| Formula | Symmetry | Case | Functional | Remark | Result |
|---|---|---|---|---|---|
| CdAg4Si2S7 | Cc, no. 9 | electron carriers | r2SCAN with spin–orbit coupling | - | Seebeck coefficient at 300 K and a carrier concentration of 1e+18 cm⁻³ -311 μV/K; Seebeck coefficient at 300 K and a carrier concentration of 1e+19 cm⁻³ -134 μV/K; Seebeck coefficient at 300 K and a carrier concentration of 1e+20 cm⁻³ -36 μV/K |
| HfSrO3 | Cmcm, no. 63 | electron carriers | r2SCAN with spin–orbit coupling | - | Seebeck coefficient at 300 K and a carrier concentration of 1e+18 cm⁻³ -451 μV/K; Seebeck coefficient at 300 K and a carrier concentration of 1e+19 cm⁻³ -258 μV/K; Seebeck coefficient at 300 K and a carrier concentration of 1e+20 cm⁻³ -101 μV/K; Seebeck coefficient at 300 K and a carrier concentration of 1e+21 cm⁻³ -41 μV/K |
| YP7 | P21/c | electrons | HSE06 with spin–orbit coupling | - | Seebeck coefficient at 300 K and a carrier concentration of 1e+18 cm⁻³ -561 μV/K; Seebeck coefficient at 300 K and a carrier concentration of 1e+19 cm⁻³ -362 μV/K; Seebeck coefficient at 300 K and a carrier concentration of 1e+20 cm⁻³ -169 μV/K; Seebeck coefficient at 300 K and a carrier concentration of 1e+21 cm⁻³ -40 μV/K |
| B2 AlRh | - | electron carriers | r2SCAN with spin–orbit coupling | The undoped crystal's own electrons and holes change the coefficient by 10 μV/K or more up to 10²¹ per cm³ at 300 K, up to 10²¹ at 600 K and up to 10²¹ at 900 K, and the second set's often at heavier doping and lower temperature too. Those values hang on the overlap, and on giving electrons and holes the same relaxation time. HSE06 gives these bands no gap | Seebeck coefficient at 300 K and a carrier concentration of 1e+18 cm⁻³ -3 μV/K; Seebeck coefficient at 300 K and a carrier concentration of 1e+19 cm⁻³ -3 μV/K; Seebeck coefficient at 300 K and a carrier concentration of 1e+20 cm⁻³ -3 μV/K; Seebeck coefficient at 300 K and a carrier concentration of 1e+21 cm⁻³ -4 μV/K |
| ZnH2S2O8 | P21/c, no. 14 | positive charge carriers (holes) | HSE06 with spin–orbit coupling | - | Seebeck coefficient at 300 K and a carrier concentration of 1e+18 cm⁻³ 629 μV/K; Seebeck coefficient at 300 K and a carrier concentration of 1e+19 cm⁻³ 431 μV/K; Seebeck coefficient at 300 K and a carrier concentration of 1e+20 cm⁻³ 239 μV/K; Seebeck coefficient at 300 K and a carrier concentration of 1e+21 cm⁻³ 87 μV/K |
| VBiSr2O6 | Cmc21, no. 36 | electron carriers | HSE06 with spin–orbit coupling | - | Seebeck coefficient at 300 K and a carrier concentration of 1e+18 cm⁻³ -601 μV/K; Seebeck coefficient at 300 K and a carrier concentration of 1e+19 cm⁻³ -403 μV/K; Seebeck coefficient at 300 K and a carrier concentration of 1e+20 cm⁻³ -208 μV/K; Seebeck coefficient at 300 K and a carrier concentration of 1e+21 cm⁻³ -39 μV/K |
| hexagonal perovskite Ta4Ba5O15 | - | electron carriers | HSE06 with spin–orbit coupling | - | Seebeck coefficient at 300 K and a carrier concentration of 1e+18 cm⁻³ -528 μV/K; Seebeck coefficient at 300 K and a carrier concentration of 1e+19 cm⁻³ -331 μV/K; Seebeck coefficient at 300 K and a carrier concentration of 1e+20 cm⁻³ -147 μV/K; Seebeck coefficient at 300 K and a carrier concentration of 1e+21 cm⁻³ -59 μV/K |
| TeSe4 | Cc, no. 9 | electron carriers | HSE06 with spin–orbit coupling | - | Seebeck coefficient at 300 K and a carrier concentration of 1e+18 cm⁻³ -620 μV/K; Seebeck coefficient at 300 K and a carrier concentration of 1e+19 cm⁻³ -422 μV/K; Seebeck coefficient at 300 K and a carrier concentration of 1e+20 cm⁻³ -228 μV/K; Seebeck coefficient at 300 K and a carrier concentration of 1e+21 cm⁻³ -65 μV/K |
| Cu4SiP8 | I41/a | holes | r2SCAN with spin–orbit coupling | The undoped crystal's own electrons and holes change the coefficient by 10 μV/K or more up to 10¹⁸ per cm³ at 900 K, and the second set's often at heavier doping and lower temperature too. Those values hang on the gap, and on giving electrons and holes the same relaxation time. r2SCAN usually makes a gap too narrow. HSE06 gives these bands a gap of 1.91 eV | Seebeck coefficient at 300 K and a carrier concentration of 1e+18 cm⁻³ 644 μV/K; Seebeck coefficient at 300 K and a carrier concentration of 1e+19 cm⁻³ 446 μV/K; Seebeck coefficient at 300 K and a carrier concentration of 1e+20 cm⁻³ 250 μV/K; Seebeck coefficient at 300 K and a carrier concentration of 1e+21 cm⁻³ 77 μV/K |
| SnCdCa | P-62m, no. 189 | positive charge carriers (holes) | HSE06 with spin–orbit coupling | - | Seebeck coefficient at 300 K and a carrier concentration of 1e+18 cm⁻³ -78 μV/K; Seebeck coefficient at 300 K and a carrier concentration of 1e+19 cm⁻³ -77 μV/K; Seebeck coefficient at 300 K and a carrier concentration of 1e+20 cm⁻³ -54 μV/K; Seebeck coefficient at 300 K and a carrier concentration of 1e+21 cm⁻³ 18 μV/K |
| In2O5P | P-1, no. 2 | positive charge carriers (holes) | HSE06 with spin–orbit coupling | - | Seebeck coefficient at 300 K and a carrier concentration of 1e+18 cm⁻³ 695 μV/K; Seebeck coefficient at 300 K and a carrier concentration of 1e+19 cm⁻³ 497 μV/K; Seebeck coefficient at 300 K and a carrier concentration of 1e+20 cm⁻³ 300 μV/K; Seebeck coefficient at 300 K and a carrier concentration of 1e+21 cm⁻³ 111 μV/K |
| Nb4Sr5O15 | P-3m1, no. 164 | positive charge carriers (holes) | HSE06 with spin–orbit coupling | - | Seebeck coefficient at 300 K and a carrier concentration of 1e+18 cm⁻³ 589 μV/K; Seebeck coefficient at 300 K and a carrier concentration of 1e+19 cm⁻³ 393 μV/K; Seebeck coefficient at 300 K and a carrier concentration of 1e+20 cm⁻³ 216 μV/K; Seebeck coefficient at 300 K and a carrier concentration of 1e+21 cm⁻³ 114 μV/K |
| Cd3MgO4 | P-43m, no. 215 | electron carriers | HSE06 with spin–orbit coupling | - | Seebeck coefficient at 300 K and a carrier concentration of 1e+18 cm⁻³ -312 μV/K; Seebeck coefficient at 300 K and a carrier concentration of 1e+19 cm⁻³ -135 μV/K; Seebeck coefficient at 300 K and a carrier concentration of 1e+20 cm⁻³ -37 μV/K |
| AgCaSeF | P4/nmm, no. 129 | electron carriers | HSE06 with spin–orbit coupling | - | Seebeck coefficient at 300 K and a carrier concentration of 1e+18 cm⁻³ -336 μV/K; Seebeck coefficient at 300 K and a carrier concentration of 1e+19 cm⁻³ -155 μV/K; Seebeck coefficient at 300 K and a carrier concentration of 1e+20 cm⁻³ -44 μV/K |
| CaSrSb | I4/mmm, no. 139 | electron carriers | r2SCAN with spin–orbit coupling | The undoped crystal's own electrons and holes change the coefficient by 10 μV/K or more up to 10¹⁸ per cm³ at 300 K, up to 10¹⁹ at 600 K and up to 10²⁰ at 900 K, and the second set's often at heavier doping and lower temperature too. Those values hang on the gap, and on giving electrons and holes the same relaxation time. r2SCAN usually makes a gap too narrow | Seebeck coefficient at 300 K and a carrier concentration of 1e+18 cm⁻³ -547 μV/K; Seebeck coefficient at 300 K and a carrier concentration of 1e+19 cm⁻³ -374 μV/K; Seebeck coefficient at 300 K and a carrier concentration of 1e+20 cm⁻³ -188 μV/K; Seebeck coefficient at 300 K and a carrier concentration of 1e+21 cm⁻³ -50 μV/K |
| diopside (MgCaSi2O6) | - | positive charge carriers (holes) | r2SCAN with spin–orbit coupling | - | Seebeck coefficient at 300 K and a carrier concentration of 1e+18 cm⁻³ 707 μV/K; Seebeck coefficient at 300 K and a carrier concentration of 1e+19 cm⁻³ 509 μV/K; Seebeck coefficient at 300 K and a carrier concentration of 1e+20 cm⁻³ 313 μV/K; Seebeck coefficient at 300 K and a carrier concentration of 1e+21 cm⁻³ 135 μV/K |
| calcio-olivine (Ca2SiO4) | - | positive charge carriers (holes) | HSE06 with spin–orbit coupling | - | Seebeck coefficient at 300 K and a carrier concentration of 1e+18 cm⁻³ 713 μV/K; Seebeck coefficient at 300 K and a carrier concentration of 1e+19 cm⁻³ 515 μV/K; Seebeck coefficient at 300 K and a carrier concentration of 1e+20 cm⁻³ 317 μV/K; Seebeck coefficient at 300 K and a carrier concentration of 1e+21 cm⁻³ 126 μV/K |
| Bi4Ba8OF2 | I4/mmm, no. 139 | positive charge carriers (holes) | HSE06 with spin–orbit coupling | - | Seebeck coefficient at 300 K and a carrier concentration of 1e+18 cm⁻³ 338 μV/K; Seebeck coefficient at 300 K and a carrier concentration of 1e+19 cm⁻³ 161 μV/K; Seebeck coefficient at 300 K and a carrier concentration of 1e+20 cm⁻³ 49 μV/K |
| C2H9NO6P2 | P-1, no. 2 | positive charge carriers (holes) | r2SCAN with spin–orbit coupling | - | Seebeck coefficient at 300 K and a carrier concentration of 1e+18 cm⁻³ 669 μV/K; Seebeck coefficient at 300 K and a carrier concentration of 1e+19 cm⁻³ 471 μV/K; Seebeck coefficient at 300 K and a carrier concentration of 1e+20 cm⁻³ 276 μV/K; Seebeck coefficient at 300 K and a carrier concentration of 1e+21 cm⁻³ 99 μV/K |
| Cu2ZnIn2S5 | Cm | electrons | HSE06 with spin–orbit coupling | - | Seebeck coefficient at 300 K and a carrier concentration of 1e+18 cm⁻³ -265 μV/K; Seebeck coefficient at 300 K and a carrier concentration of 1e+19 cm⁻³ -102 μV/K; Seebeck coefficient at 300 K and a carrier concentration of 1e+20 cm⁻³ -28 μV/K |
| half-Heusler TaFeSb | F-43m | electrons | r2SCAN with spin–orbit coupling | The undoped crystal's own electrons and holes change the coefficient by 10 μV/K or more up to 10¹⁸ per cm³ at 900 K, and the second set's often at heavier doping and lower temperature too. Those values hang on the gap, and on giving electrons and holes the same relaxation time. HSE06 gives these bands a gap of 1.57 eV | Seebeck coefficient at 300 K and a carrier concentration of 1e+18 cm⁻³ -471 μV/K; Seebeck coefficient at 300 K and a carrier concentration of 1e+19 cm⁻³ -276 μV/K; Seebeck coefficient at 300 K and a carrier concentration of 1e+20 cm⁻³ -109 μV/K; Seebeck coefficient at 300 K and a carrier concentration of 1e+21 cm⁻³ -21 μV/K |
| SbAsS3 | Pnma | electrons | r2SCAN with spin–orbit coupling | - | Seebeck coefficient at 300 K and a carrier concentration of 1e+18 cm⁻³ -486 μV/K; Seebeck coefficient at 300 K and a carrier concentration of 1e+19 cm⁻³ -302 μV/K; Seebeck coefficient at 300 K and a carrier concentration of 1e+20 cm⁻³ -154 μV/K; Seebeck coefficient at 300 K and a carrier concentration of 1e+21 cm⁻³ -55 μV/K |
| CdHg4S5 | P3m1, no. 156 | positive charge carriers (holes) | r2SCAN with spin–orbit coupling | The undoped crystal's own electrons and holes change the coefficient by 10 μV/K or more up to 10¹⁹ per cm³ at 300 K, up to 10²⁰ at 600 K and up to 10²⁰ at 900 K, and the second set's often at heavier doping and lower temperature too. Those values, of which some even have their sign reversed, hang on the gap, and on giving electrons and holes the same relaxation time. r2SCAN usually makes a gap too narrow | Seebeck coefficient at 300 K and a carrier concentration of 1e+18 cm⁻³ -78 μV/K; Seebeck coefficient at 300 K and a carrier concentration of 1e+19 cm⁻³ 227 μV/K; Seebeck coefficient at 300 K and a carrier concentration of 1e+20 cm⁻³ 133 μV/K; Seebeck coefficient at 300 K and a carrier concentration of 1e+21 cm⁻³ 49 μV/K |
| CaAgVO4 | Pnma | electrons | r2SCAN with spin–orbit coupling | - | Seebeck coefficient at 300 K and a carrier concentration of 1e+18 cm⁻³ -607 μV/K; Seebeck coefficient at 300 K and a carrier concentration of 1e+19 cm⁻³ -409 μV/K; Seebeck coefficient at 300 K and a carrier concentration of 1e+20 cm⁻³ -218 μV/K; Seebeck coefficient at 300 K and a carrier concentration of 1e+21 cm⁻³ -70 μV/K |
| half-Heusler NiLuSb | - | positive charge carriers (holes) | r2SCAN with spin–orbit coupling | The undoped crystal's own electrons and holes change the coefficient by 10 μV/K or more up to 10¹⁸ per cm³ at 300 K, up to 10¹⁹ at 600 K and up to 10²⁰ at 900 K, and the second set's often at heavier doping and lower temperature too. Those values hang on the gap, and on giving electrons and holes the same relaxation time. HSE06 gives these bands a gap of 0.31 eV | Seebeck coefficient at 300 K and a carrier concentration of 1e+18 cm⁻³ 462 μV/K; Seebeck coefficient at 300 K and a carrier concentration of 1e+19 cm⁻³ 284 μV/K; Seebeck coefficient at 300 K and a carrier concentration of 1e+20 cm⁻³ 114 μV/K; Seebeck coefficient at 300 K and a carrier concentration of 1e+21 cm⁻³ 29 μV/K |
| SrBa4O5 | I4/m, no. 87 | positive charge carriers (holes) | r2SCAN with spin–orbit coupling | - | Seebeck coefficient at 300 K and a carrier concentration of 1e+18 cm⁻³ 614 μV/K; Seebeck coefficient at 300 K and a carrier concentration of 1e+19 cm⁻³ 417 μV/K; Seebeck coefficient at 300 K and a carrier concentration of 1e+20 cm⁻³ 232 μV/K; Seebeck coefficient at 300 K and a carrier concentration of 1e+21 cm⁻³ 100 μV/K |
| RhNa3Cl6 | P-31c, no. 163 | positive charge carriers (holes) | HSE06 with spin–orbit coupling | The holes are so heavy that they may hop rather than move in bands, which the calculation assumes | Seebeck coefficient at 300 K and a carrier concentration of 1e+18 cm⁻³ 773 μV/K; Seebeck coefficient at 300 K and a carrier concentration of 1e+19 cm⁻³ 575 μV/K; Seebeck coefficient at 300 K and a carrier concentration of 1e+20 cm⁻³ 376 μV/K; Seebeck coefficient at 300 K and a carrier concentration of 1e+21 cm⁻³ 174 μV/K |
| In2BaO4 | Pnma, no. 62 | electron carriers | HSE06 with spin–orbit coupling | - | Seebeck coefficient at 300 K and a carrier concentration of 1e+18 cm⁻³ -329 μV/K; Seebeck coefficient at 300 K and a carrier concentration of 1e+19 cm⁻³ -148 μV/K; Seebeck coefficient at 300 K and a carrier concentration of 1e+20 cm⁻³ -42 μV/K |
| ThGeS | I4/mmm | holes | HSE06 with spin–orbit coupling | - | Seebeck coefficient at 300 K and a carrier concentration of 1e+18 cm⁻³ 34 μV/K; Seebeck coefficient at 300 K and a carrier concentration of 1e+19 cm⁻³ 34 μV/K; Seebeck coefficient at 300 K and a carrier concentration of 1e+20 cm⁻³ 30 μV/K |
| VCdNaO4 | Cmcm, no. 63 | electron carriers | r2SCAN with spin–orbit coupling | - | Seebeck coefficient at 300 K and a carrier concentration of 1e+18 cm⁻³ -688 μV/K; Seebeck coefficient at 300 K and a carrier concentration of 1e+19 cm⁻³ -490 μV/K; Seebeck coefficient at 300 K and a carrier concentration of 1e+20 cm⁻³ -300 μV/K; Seebeck coefficient at 300 K and a carrier concentration of 1e+21 cm⁻³ -157 μV/K |
| GaLa5Te8 | I-4, no. 82 | positive charge carriers (holes) | r2SCAN with spin–orbit coupling | The undoped crystal's own electrons and holes change the coefficient by 10 μV/K or more up to 10¹⁸ per cm³ at 900 K, and the second set's often at heavier doping and lower temperature too. Those values hang on the gap, and on giving electrons and holes the same relaxation time. r2SCAN usually makes a gap too narrow. HSE06 gives these bands a gap of 1.38 eV | Seebeck coefficient at 300 K and a carrier concentration of 1e+18 cm⁻³ 574 μV/K; Seebeck coefficient at 300 K and a carrier concentration of 1e+19 cm⁻³ 376 μV/K; Seebeck coefficient at 300 K and a carrier concentration of 1e+20 cm⁻³ 183 μV/K; Seebeck coefficient at 300 K and a carrier concentration of 1e+21 cm⁻³ 41 μV/K |
| Na2Sn(OH)6 | R-3 | holes | HSE06 with spin–orbit coupling | The holes are so heavy that they may hop rather than move in bands, which the calculation assumes | Seebeck coefficient at 300 K and a carrier concentration of 1e+18 cm⁻³ 799 μV/K; Seebeck coefficient at 300 K and a carrier concentration of 1e+19 cm⁻³ 600 μV/K; Seebeck coefficient at 300 K and a carrier concentration of 1e+20 cm⁻³ 402 μV/K; Seebeck coefficient at 300 K and a carrier concentration of 1e+21 cm⁻³ 200 μV/K |